{"compound": "Ag2InGaTe2Se2", "space_group": "P1", "method": "AMSET without the carriers' screening of phonons (r2SCAN's bands fitted to HSE06's, with spin-orbit coupling)", "AMSET-calculated hole mobility μh at 900 K [cm2/V·s]": 13, "peak thermoelectric power factor (PF) for holes calculated with AMSET at 900 K [μW/(cm K²)]": 12.2, "p-type Seebeck coefficient S (10¹⁹ cm⁻³, 900 K, AMSET) [uV/K]": 440, "figure of merit zT at 900 K and optimal hole doping, using an assumed value of κl": 0.74, "hole mobility μh at 900 K along the second-highest-mobility axis (AMSET) [cm2/V·s]": 11, "inverse hole lifetime due to polar phonons in the impurity-free crystal at 900 K [per ps]": 151.4}